First-principles data

Compound	System	Method	Remark	Total magnetic moment per atom [μ_B/atom]
(111) L12 CoPt₃ surface	6.6 Å film	r2SCAN	doubtful	0.79